Simulation summary

orthorhombic Cu6TiY in Pmm2 / SevenNet-l3i5 (machine-learned potential) / unit cell volume (Z = 1): 117.6 Å³ / volume per atom: 14.70 Å³
tetragonal Ni6PtW in P4/mmm / PBEsol / unit cell volume (Z = 1): 92.65 Å³
monoclinic Ga2RhSr2 in C2/m / r²SCAN / unit cell volume: 514.2 Å³ / number of atoms in the cell: 20
LiPt in P-6m2 / PBE / unit cell volume: 28.11 Å³ / number of atoms in the cell: 2
monoclinic Ge7S5Se2 in C2/m / r²SCAN / unit cell volume (Z = 2): 572.8 Å³
orthorhombic AlGa2As3 in Imm2 / PET-OMat-S (machine-learned potential) / unit cell volume (Z = 2): 284.7 Å³
monoclinic ordered MgSnSe1.5Te0.5 in Cm / MACE-MPA-0 (machine-learned potential) / unit cell volume: 420.6 Å³ / number of atoms in the cell: 16
monoclinic Fe2Cs6O5 in Cm / r²SCAN+U+rVV10 / unit cell volume (26 atoms): 652.3 Å³
zinc-blende lithium chloride / r²SCAN+D3(BJ) (remark: doubtful) / unit cell volume (Z = 4): 157.7 Å³
cubic RuZrSr2O6 in Fm-3m / LDA+U / unit cell volume: 504.3 Å³ / number of formula units Z: 4
GaNbO4 in I-4m2 / MACE-MPA-0 (machine-learned potential) / unit cell volume (12 atoms): 152.5 Å³
monoclinic ordered Ba1.5Sr1.5SnTe4 in Pm / r²SCAN / unit cell volume: 634.6 Å³ / number of atoms in the cell: 16
rhombohedral ordered InGa0.5Al0.5O3 in R3 / MACE-MPA-0 (machine-learned potential) / unit cell volume (hexagonal axes): 329.8 Å³ / number of atoms in the cell: 30 / volume per atom: 10.99 Å³
tetragonal Ni2CeSi2 in I4/mmm / MACE-MPA-0 (machine-learned potential) / unit cell volume (Z = 2): 156.1 Å³
TbTc2 in P63/mmc / r²SCAN / unit cell volume: 219.8 Å³ / number of atoms in the cell: 12
tetragonal Ga3Ir in P42/mnm / revPBE / unit cell volume: 299.1 Å³ / number of formula units Z: 4